DFT results

As1 F8 Sc1 (P-1)
functional: r2SCAN+rVV10
volume of the conventional unit cell (Z = 2): 303.4 Å³
volume per atom: 15.17 Å³

Nb-Cu-Al compound NbCu6Al5 (Cmmm)
functional: PBEsol
remark: doubtful: it relaxed to a cell whose proportions differ from the given one's by over 8%
volume of the conventional unit cell (Z = 2): 320.3 Å³

Al4 C2 S1 Se1 (I-4)
functional: r²SCAN
volume of the conventional unit cell: 253.3 Å³
number of formula units Z: 2
volume per atom: 15.83 Å³

sodium lithium chloride NaLiCl2 (R-3m)
functional: PBE+D3(BJ)
volume of the conventional unit cell (hexagonal axes): 227.5 Å³
number of formula units Z: 3

Mn-Fe-Ni compound Mn8Fe5Ni3 (P4/mmm)
functional: PBE
volume of the conventional unit cell (Z = 1): 186.4 Å³

gold silver antimonide Au2AgSb (P4/mmm)
functional: r²SCAN
volume of the conventional unit cell: 77.64 Å³
number of formula units Z: 1

Na2CdTe2 (P3m1)
functional: PBEsol
volume of the conventional unit cell: 149.4 Å³
number of atoms in the cell: 5
volume per atom: 29.87 Å³

Rh2ZnB (Cmcm)
functional: r²SCAN
volume of the conventional unit cell (Z = 4): 189.1 Å³
volume per atom: 11.82 Å³

yttrium lead tin silicide Y4Pb2SnSi (Amm2)
functional: r²SCAN
volume of the conventional unit cell: 430.2 Å³
number of atoms in the cell: 16

LaFeCo (Imma)
functional: r²SCAN
volume of the conventional unit cell: 207.8 Å³
number of formula units Z: 4

potassium copper niobium selenide K2CuNbSe4 (Fddd)
functional: r²SCAN
volume of the conventional unit cell: 1888 Å³
number of formula units Z: 8
volume per atom: 29.50 Å³

zirconium silicate (P2/c)
functional: PBE
volume of the conventional unit cell: 138.1 Å³
number of atoms in the cell: 12